CdCsN2Y [No. 16] | DFT-PBEsol | volume of the conventional unit cell (10 atoms) 251.1 Å³